{"formula": "LiSrN", "sg": "P4/nmm", "case": "gap: HSE06, wavelength: 589, thickness: 500", "xc": "an independent-particle absorption spectrum (r²SCAN+rVV10, shifted to HSE06's gap)", "calculated offset of the absorption edge above Eg [eV]": 0.01, "variation of the optical absorption onset with polarisation [eV]": 0.55, "optical absorption coefficient α at 589 nm [per μm]": 5.41, "photovoltaic efficiency limit for an absorber thickness of 500 nm [%]": 27.3, "RI at 589 nm": 2.54, "birefringence at 589 nm": 0.006}
{"formula": "BaSbO2Cl", "sg": "Cmcm, no. 63", "xc": "an independent-particle absorption spectrum (r²SCAN, shifted to HSE06's gap)", "calculated offset of the absorption edge above Eg [eV]": 0.70}
{"formula": "CrVO4", "sg": "I41md", "case": "gap: HSE06, wavelength: 589, thickness: 500", "xc": "an independent-particle absorption spectrum (r²SCAN+U, shifted to HSE06's gap)", "calculated offset of the absorption edge above Eg [eV]": 0.43, "variation of the optical absorption onset with polarisation [eV]": 0.00, "optical absorption coefficient α at 589 nm [per μm]": 28.54, "photovoltaic efficiency limit for an absorber thickness of 500 nm [%]": 19.4, "RI at 589 nm": 3.65, "birefringence at 589 nm": 0.626}
{"formula": "RaTeI", "sg": "P4bm, no. 100", "case": "gap: own, wavelength: 589, thickness: 500", "xc": "r2SCAN", "calculated offset of the absorption edge above Eg [eV]": 0.05, "calculated Kane energy EP of the lowest direct interband transition [eV]": 0.63, "RI at 589 nm": 2.23, "birefringence at 589 nm": 0.151}
{"formula": "monoclinic manganese metavanadate", "case": "gap: HSE06, wavelength: 589, thickness: 500", "xc": "an independent-particle absorption spectrum (r²SCAN+U, shifted to HSE06's gap)", "calculated offset of the absorption edge above Eg [eV]": 0.17, "variation of the optical absorption onset with polarisation [eV]": 0.11, "optical absorption coefficient α at 589 nm [per μm]": 0.00, "photovoltaic efficiency limit for an absorber thickness of 500 nm [%]": 13.9, "RI at 589 nm": 2.69, "birefringence at 589 nm": 0.399}
{"formula": "MgIn2Te4", "sg": "I-4", "case": "gap: HSE06, wavelength: 589, thickness: 500", "xc": "an independent-particle absorption spectrum (r²SCAN+rVV10, shifted to HSE06's gap)", "calculated offset of the absorption edge above Eg [eV]": 0.04, "RI at 589 nm": 3.30, "birefringence at 589 nm": 0.028}
{"formula": "scandium carbodiimide", "sg": "C2/m, no. 12", "case": "gap: HSE06, wavelength: 589, thickness: 500", "xc": "an independent-particle absorption spectrum (r²SCAN, shifted to HSE06's gap)", "calculated offset of the absorption edge above Eg [eV]": 0.34, "variation of the optical absorption onset with polarisation [eV]": 0.10, "optical absorption coefficient α at 589 nm [per μm]": 0.00, "photovoltaic efficiency limit for an absorber thickness of 500 nm [%]": 0.0, "RI at 589 nm": 2.13, "birefringence at 589 nm": 0.882}
{"formula": "ordered Sc2I1.5Cl1.5", "sg": "Cm, no. 8", "case": "gap: HSE06, wavelength: 589, thickness: 500", "xc": "an independent-particle absorption spectrum (r²SCAN+rVV10, shifted to HSE06's gap)", "calculated offset of the absorption edge above Eg [eV]": 0.20, "variation of the optical absorption onset with polarisation [eV]": 0.28, "optical absorption coefficient α at 589 nm [per μm]": 17.27, "photovoltaic efficiency limit for an absorber thickness of 500 nm [%]": 23.9, "RI at 589 nm": 1.92, "birefringence at 589 nm": 0.255}